crystal  symmetry  case  method  remark  result
Ta3Co2Ni4Ga3  I4/mmm, tetragonal  -  r2SCAN meta-GGA  -  density 11.75 g/cm³; cohesive energy 5.40 eV/atom; states at Fermi level 0.26 per eV per atom
AlBAs2  P-4m2  -  r2SCAN meta-GGA  doubtful  mean electron effective mass 0.21 m_e
hexagonal Ti6Sn5  -  -  r2SCAN meta-GGA  the magnetic order is undecided  net magnetic moment 0.00 μB/atom
MnBO3  C2/c, monoclinic  -  r2SCAN meta-GGA  -  largest atomic moment 3.27 μB; magnetisation 0.00 T; lead of parallel spins over the best other order -5 meV per magnetic atom
NaInGe2O6  C2/c, monoclinic  -  HSE06 hybrid DFT  -  theoretical least direct gap 4.60 eV; density 4.95 g/cm³; energy above competing phases -16 meV/atom
B2AsBi  P-4m2, tetragonal  cell parameters taken from B2AsSb  SCAN  -  theoretical smallest direct gap 0.946 eV
CaY3N3  Pm-3m, cubic  -  HSE06 hybrid DFT  -  theoretical band gap 0.00 eV
NiAs-type PdSb  -  (0001) plane strained biaxially by +3%  PET-OMAD-S (machine-learned potential)  -  energy relative to the unstrained cell 15.46 meV/atom; mean in-plane stress, positive in tension 4.041 GPa